Simulation summary

## BaZrF₆ (Fm-3m), -2.25% biaxial (110) strain at constant perpendicular cell length
HSE06+BSE results
median energy of the optical transitions: 9.998 eV

## Sc3InO6 (R3), on the lattice of Sc3VO6
r2SCAN meta-GGA results
median energy of the optical transitions: 8.879 eV

## Si3GeC6 (Cm), -1.2% uniaxial strain along [100]
r2SCAN meta-GGA results
median energy of the optical transitions: 7.452 eV
energy relative to the unstrained cell: 2.597 meV/atom
uniaxial stress, positive in tension: -6.989 GPa

## sillimanite (Al₂SiO₅) (Pnma)
GGA-PBEsol results
median energy of the optical transitions: 12.47 eV

## InGa₃AsSb₃ (Amm2)
r2SCAN+D3(BJ) results
median energy of the optical transitions: 3.352 eV

## chalcopyrite ZnSnP2 (I-42d), +2% biaxial strain in the (001) plane
MGGAC results
median energy of the optical transitions: 4.905 eV

## SrZnPF (P4/nmm)
mBJ results
median energy of the optical transitions: 5.359 eV

## CsLaCdS₃ (Cmcm)
GGA-PBEsol results
median energy of the optical transitions: 5.673 eV